Simulation summary

Crystal & Symmetry & Theory & Result \\
\hline
RuGdGe & Pnma, no. 62 & DFT (r2SCAN) & unscreened plasma frequency 2.82 eV; root-mean-square Fermi velocity 3.11 ×10⁵ m/s; ρ$_{0}$ × λ 20.9 ×10⁻¹⁶ Ω m²; minimum plasma frequency 1.84 eV; maximum plasma frequency 3.34 eV; resistivity–mean free path product along the best axis 15.0 ×10⁻¹⁶ Ω m² \\
Sc4AuC2S & P-6m2 & DFT (r2SCAN) & unscreened plasma frequency 2.43 eV; root-mean-square Fermi velocity 3.67 ×10⁵ m/s; ρ$_{0}$ × λ 32.9 ×10⁻¹⁶ Ω m²; minimum plasma frequency 1.01 eV; maximum plasma frequency 2.89 eV; resistivity–mean free path product along the best axis 23.5 ×10⁻¹⁶ Ω m² \\
Mg4Ag5In & P4/mmm & DFT (r2SCAN) & unscreened plasma frequency 7.17 eV; root-mean-square Fermi velocity 11.9 ×10⁵ m/s; ρ$_{0}$ × λ 11.9 ×10⁻¹⁶ Ω m²; minimum plasma frequency 6.43 eV; maximum plasma frequency 7.52 eV; resistivity–mean free path product along the best axis 10.9 ×10⁻¹⁶ Ω m² \\
Sn$_{3}$PdSr$_{3}$ & C2/m, no. 12 & DFT (r2SCAN) & unscreened plasma frequency 2.63 eV; root-mean-square Fermi velocity 4.91 ×10⁵ m/s; ρ$_{0}$ × λ 36.3 ×10⁻¹⁶ Ω m²; minimum plasma frequency 1.98 eV; maximum plasma frequency 3.47 eV; resistivity–mean free path product along the best axis 22.1 ×10⁻¹⁶ Ω m² \\
GaPt & P6$_{3}$/mmc, no. 194 & DFT (r2SCAN) & unscreened plasma frequency 7.04 eV; root-mean-square Fermi velocity 11.8 ×10⁵ m/s; ρ$_{0}$ × λ 12.1 ×10⁻¹⁶ Ω m²; minimum plasma frequency 4.74 eV; maximum plasma frequency 7.94 eV; resistivity–mean free path product along the best axis 9.54 ×10⁻¹⁶ Ω m² \\
In$_{5}$Au & C2/m, no. 12 & DFT (r2SCAN) & unscreened plasma frequency 7.13 eV; root-mean-square Fermi velocity 11.0 ×10⁵ m/s; ρ$_{0}$ × λ 11.1 ×10⁻¹⁶ Ω m²; minimum plasma frequency 6.36 eV; maximum plasma frequency 8.27 eV; resistivity–mean free path product along the best axis 8.79 ×10⁻¹⁶ Ω m² \\
AlPt$_{4}$La$_{2}$Si$_{3}$ & P$\bar{4}$m2, no. 115 & DFT (r2SCAN) & unscreened plasma frequency 4.26 eV; root-mean-square Fermi velocity 5.08 ×10⁵ m/s; ρ$_{0}$ × λ 14.5 ×10⁻¹⁶ Ω m²; minimum plasma frequency 2.13 eV; maximum plasma frequency 4.99 eV; resistivity–mean free path product along the best axis 10.6 ×10⁻¹⁶ Ω m² \\
Pt$_{2}$Rh$_{3}$W$_{3}$ & Pmmm, no. 47 & DFT (r2SCAN) & unscreened plasma frequency 3.94 eV; root-mean-square Fermi velocity 3.88 ×10⁵ m/s; ρ$_{0}$ × λ 14.0 ×10⁻¹⁶ Ω m²; minimum plasma frequency 3.38 eV; maximum plasma frequency 4.28 eV; resistivity–mean free path product along the best axis 11.9 ×10⁻¹⁶ Ω m² \\
AlMn$_{2}$C & R3m, no. 160 & DFT (r2SCAN) & unscreened plasma frequency 2.74 eV; root-mean-square Fermi velocity 3.04 ×10⁵ m/s; ρ$_{0}$ × λ 21.4 ×10⁻¹⁶ Ω m²; minimum plasma frequency 2.32 eV; maximum plasma frequency 2.93 eV; resistivity–mean free path product along the best axis 20.5 ×10⁻¹⁶ Ω m² \\
Ba2GaTe & Cmcm & r2SCAN+rVV10 & unscreened plasma frequency 0.37 eV; root-mean-square Fermi velocity 1.91 ×10⁵ m/s; ρ$_{0}$ × λ 834 ×10⁻¹⁶ Ω m²; minimum plasma frequency 0.11 eV; maximum plasma frequency 0.50 eV; resistivity–mean free path product along the best axis 526 ×10⁻¹⁶ Ω m² \\
Bi$_{2}$In$_{5}$Ca & Pbam, no. 55 & r2SCAN+rVV10 & unscreened plasma frequency 4.13 eV; root-mean-square Fermi velocity 7.05 ×10⁵ m/s; ρ$_{0}$ × λ 21.9 ×10⁻¹⁶ Ω m²; minimum plasma frequency 3.24 eV; maximum plasma frequency 4.94 eV; resistivity–mean free path product along the best axis 16.8 ×10⁻¹⁶ Ω m² \\
AlCu$_{2}$Ni$_{6}$Ca$_{3}$ & R$\bar{3}$m, no. 166 & DFT (r2SCAN) & unscreened plasma frequency 2.91 eV; root-mean-square Fermi velocity 2.97 ×10⁵ m/s; ρ$_{0}$ × λ 18.0 ×10⁻¹⁶ Ω m²; minimum plasma frequency 2.67 eV; maximum plasma frequency 3.34 eV; resistivity–mean free path product along the best axis 14.6 ×10⁻¹⁶ Ω m² \\
Al$_{3}$Zn$_{4}$AgSr$_{2}$ & P$\bar{4}$m2, no. 115 & DFT (r2SCAN) & unscreened plasma frequency 5.14 eV; root-mean-square Fermi velocity 6.96 ×10⁵ m/s; ρ$_{0}$ × λ 14.3 ×10⁻¹⁶ Ω m²; minimum plasma frequency 4.50 eV; maximum plasma frequency 5.43 eV; resistivity–mean free path product along the best axis 12.7 ×10⁻¹⁶ Ω m² \\
La6Mg23S & Fm-3m & DFT (r2SCAN) & unscreened plasma frequency 1.99 eV; root-mean-square Fermi velocity 2.25 ×10⁵ m/s; ρ$_{0}$ × λ 34.2 ×10⁻¹⁶ Ω m² \\
SnNi$_{6}$Mg$_{5}$ & Cmmm, no. 65 & DFT (r2SCAN) & unscreened plasma frequency 5.02 eV; root-mean-square Fermi velocity 4.81 ×10⁵ m/s; ρ$_{0}$ × λ 11.6 ×10⁻¹⁶ Ω m²; minimum plasma frequency 4.90 eV; maximum plasma frequency 5.11 eV; resistivity–mean free path product along the best axis 11.0 ×10⁻¹⁶ Ω m² \\
Sc2TiIr3 & P4/mmm & DFT (r2SCAN) & unscreened plasma frequency 4.44 eV; root-mean-square Fermi velocity 5.37 ×10⁵ m/s; ρ$_{0}$ × λ 14.2 ×10⁻¹⁶ Ω m²; minimum plasma frequency 2.87 eV; maximum plasma frequency 6.53 eV; resistivity–mean free path product along the best axis 6.73 ×10⁻¹⁶ Ω m² \\
Sn$_{3}$MgSr$_{3}$ & C2/m, no. 12 & DFT (r2SCAN) & unscreened plasma frequency 1.10 eV; root-mean-square Fermi velocity 2.80 ×10⁵ m/s; ρ$_{0}$ × λ 126 ×10⁻¹⁶ Ω m²; minimum plasma frequency 0.59 eV; maximum plasma frequency 1.45 eV; resistivity–mean free path product along the best axis 79.8 ×10⁻¹⁶ Ω m² \\
Al$_{3}$Ag$_{2}$ & R$\bar{3}$m, no. 166 & DFT (r2SCAN) & unscreened plasma frequency 6.69 eV; root-mean-square Fermi velocity 9.93 ×10⁵ m/s; ρ$_{0}$ × λ 11.9 ×10⁻¹⁶ Ω m²; minimum plasma frequency 5.26 eV; maximum plasma frequency 7.30 eV; resistivity–mean free path product along the best axis 10.3 ×10⁻¹⁶ Ω m² \\
SnSc$_{2}$As & Cmcm, no. 63 & DFT (r2SCAN) & unscreened plasma frequency 2.87 eV; root-mean-square Fermi velocity 4.29 ×10⁵ m/s; ρ$_{0}$ × λ 27.6 ×10⁻¹⁶ Ω m²; minimum plasma frequency 2.31 eV; maximum plasma frequency 3.67 eV; resistivity–mean free path product along the best axis 16.8 ×10⁻¹⁶ Ω m² \\
AgCa$_{2}$Ge$_{2}$ & P4/mbm, no. 127 & DFT (r2SCAN) & unscreened plasma frequency 3.63 eV; root-mean-square Fermi velocity 5.48 ×10⁵ m/s; ρ$_{0}$ × λ 22.2 ×10⁻¹⁶ Ω m²; minimum plasma frequency 2.64 eV; maximum plasma frequency 4.04 eV; resistivity–mean free path product along the best axis 19.5 ×10⁻¹⁶ Ω m² \\